Calculations on a pair made of a Ga monovacancy and substitutional Be on the Ga site in beta-Ga₂O₃ (No. 12) with PBE0 (remark: Be_Ga–v_Ga(-4) may not be converged; Be_Ga–v_Ga can rearrange into a lower defect) yield a (3−/4−) thermodynamic transition level above the valence band edge of 2.94 eV.
Calculations on triclinic LaAsS₂ (No. 1) (on the lattice of ScAsS2) with mTASK (remark: doubtful: the gap is so narrow that the bands may be crossed or inverted) yield a calculated band-gap energy of 0.10 eV.